We ran PBEsol+DMFT on Ti3Co2Cu in #123 (+3% (001) biaxial strain) and found that its Sommerfeld coefficient γ is 20.790 mJ/(mol K²).